| Formula | Symmetry | Method | Result |
|---|---|---|---|
| NbW₂MoSe₈ | Pmm2 | GFN1-xTB (tight binding) | cell volume 224.0 Å³; number of atoms in the cell 12 |
| NaTaS₃ | R3c | DFT (PBE) | cell volume (hexagonal axes) 649.6 Å³; number of atoms in the cell 30 |
| BiScO₄ | Cmmm | r²SCAN+rVV10 | volume of the unit cell 153.4 Å³; number of atoms in the cell 12; volume per atom 12.78 Å³ |
| Ti₂CrIr₂CuGa₂ | P4̄m2 | DFT (PBEsol) | cell volume V 109.0 Å³; number of atoms in the cell 8 |
| NbPt₂ | Immm | PET-MAD-S 1.6 (machine-learned potential) | volume of the unit cell 95.54 Å³; number of atoms in the cell 6; volume per atom 15.92 Å³ |
| Ba6SrCa2 | P-6m2 | r2SCAN meta-GGA | volume of the unit cell 545.7 Å³; number of formula units Z 1; volume per atom 60.63 Å³ |
| Sc4Mg3Ag3 | P4mm | r2SCAN meta-GGA | unit-cell volume (80 atoms) 1669 Å³ |
| NbWS₃Se | P3m1 | rVV10 | unit cell volume 120.0 Å³; number of atoms in the cell 6 |
| AuCu3-type ScIn₃ | Pm3̄m | PET-MAD-S 1.6 (machine-learned potential) | conventional cell volume (Z = 1) 90.27 Å³; volume per atom 22.57 Å³ |
| BiAsO₃ | R3c | PBE0 | cell volume (hexagonal axes, 30 atoms) 584.1 Å³ |
| BaSrNi2P2 | P-3m1 | r2SCAN meta-GGA | unit cell volume 125.4 Å³; number of formula units Z 1 |
| α-quartz GeO₂ | P3₁21 | rigid-ion Morse (force field) | cell volume V (Z = 3) 149.6 Å³; volume per atom 16.62 Å³ |
| Hf₁₅CuGe₁₆ | Cm | DFT (PBEsol) | cell volume V 1140 Å³; number of formula units Z 2 |
| Fe2Mo3O8 | P63mc | r²SCAN+D4 | volume of the unit cell (Z = 2) 284.2 Å³ |
| In₂NP | R3m | DFT (PBE) | cell volume V (hexagonal axes, Z = 3) 250.9 Å³ |
| La2RhAu | Amm2 | r2SCAN meta-GGA | cell volume V (Z = 2) 205.9 Å³ |
| Zr₅RuSb₃ | P6₃/mcm | r²SCAN+rVV10 | unit cell volume 379.8 Å³; number of atoms in the cell 18 |
| C₄HN₅ | P2₁/c | r²SCAN+D3(BJ)-ATM | unit cell volume (40 atoms) 494.2 Å³ |
| Ta₄Cr | R3̄m | DFT (PBEsol) | volume of the unit cell (hexagonal axes, 15 atoms) 245.8 Å³; volume per atom 16.38 Å³ |
| Si₅C | Fmmm | PET-OMAD-S (machine-learned potential) | cell volume 854.9 Å³; number of atoms in the cell 48 |
| Mg3ZnO4 | P-6m2 | MACE-MPA-0 (machine-learned potential) | volume of the conventional unit cell 91.12 Å³; number of atoms in the cell 8; volume per atom 11.39 Å³ |
| HgCd₂SeTe₂ | I4̄m2 | DFT (PBE) | unit-cell volume 410.6 Å³; number of formula units Z 2 |
| Ca2MnO3 | Immm | PET-OMat-S (machine-learned potential) | volume of the conventional unit cell (12 atoms) 156.7 Å³; volume per atom 13.06 Å³ |
| TiAu₂Ga | P6₃/mmc | r²SCAN+SOC | unit cell volume (8 atoms) 138.1 Å³ |
| InSb₂Se₄Br | C2/m | AM05 | cell volume 894.1 Å³; number of formula units Z 4 |
| KBaTaO₄ | I4mm | r2SCAN meta-GGA | unit cell volume 217.8 Å³; number of atoms in the cell 14 |
| MnPd₂F₆ | P4₂/mnm | HSE06 hybrid DFT | unit cell volume (Z = 2) 249.7 Å³ |
| Mg₄La₃ | I4/mmm | r2SCAN meta-GGA | conventional cell volume 410.0 Å³; number of formula units Z 2 |
| TiOSe | R3̄m | r²SCAN+rVV10 | unit cell volume (hexagonal axes) 277.6 Å³; number of atoms in the cell 18 |
| GaSb | Fm-3m | HSEsol+SOC | unit cell volume (Z = 4) 183.5 Å³ |
| NiB₃P₅ | Pmma | DFT (PBE) | cell volume V 227.3 Å³; number of formula units Z 2; volume per atom 12.63 Å³ |
| body-centered cubic V | - | DFT (PBE) | conventional cell volume 26.93 Å³; number of atoms in the cell 2; volume per atom 13.47 Å³ |